{"compound": "SnGeO4", "space_group": "Cmmm", "method": "G0W0@r²SCAN, before the exciton", "calculated G0W0 band gap without excitonic effects [eV]": 3.50}